| formula | space group | method | result | experiment |
|---|---|---|---|---|
| orthorhombic Ag2 S4 Si1 Sr1 | No. 23 | DFT (r2SCAN) | electronic permittivity 5.74; ionic permittivity 6.58; refractive index 2.40; birefringence 0.212; reflectance below the gap 0.169; electronic polarisability 25.7 Å³ per formula unit | - |
| orthorhombic potassium silver fluoride (KAgF3) | No. 62 | PBEsol+U | electronic permittivity 4.10; ionic permittivity 3.98; refractive index 2.02; birefringence 0.634; reflectance below the gap 0.115; electronic polarisability 9.84 Å³ per formula unit | - |
| monoclinic copper manganese oxide (Cu2Mn3O8) | No. 12 | hybrid DFT (HSE06) | electronic permittivity 6.27; refractive index 2.50; birefringence 0.400; reflectance below the gap 0.184; electronic polarisability 19.9 Å³ per formula unit | - |
| cubic magnesium mercury sulfide (MgHg3S4) | No. 215 | hybrid DFT (HSE06) | electronic permittivity 6.34; refractive index 2.52; birefringence 0.000; reflectance below the gap 0.186; electronic polarisability 30.3 Å³ per formula unit | - |
| rhombohedral barium calcium ruthenium oxide (Ba3CaRuO6) | No. 167 | hybrid DFT (HSE06) | electronic permittivity 4.31; refractive index 2.08; birefringence 0.033; reflectance below the gap 0.122; electronic polarisability 22.3 Å³ per formula unit | - |
| Ni2FeSbO6 | R3 | r2SCAN+U and HSE06 | electronic permittivity 4.74; ionic permittivity 7.83; refractive index 2.18; birefringence 0.027; reflectance below the gap 0.137; electronic polarisability 13.9 Å³ per formula unit | - |
| monoclinic strontium rhodium fluoride (Sr2RhF7) | No. 14 | hybrid DFT (HSE06) | electronic permittivity 2.44; refractive index 1.56; birefringence 0.025; reflectance below the gap 0.048; electronic polarisability 10.8 Å³ per formula unit | - |
| monoclinic Ge1 O5 Y2 | No. 14 | hybrid DFT (HSE06) | electronic permittivity 3.43; refractive index 1.85; birefringence 0.050; reflectance below the gap 0.089; electronic polarisability 11.5 Å³ per formula unit | Ge1 O5 Y2 (phase not stated): refractive index = 1.848 |
| cubic barium gallium niobium oxide (Ba2GaNbO6) | No. 225 | hybrid DFT (HSE06) | electronic permittivity 4.48; refractive index 2.12; birefringence 0.000; reflectance below the gap 0.128; electronic polarisability 16.8 Å³ per formula unit | - |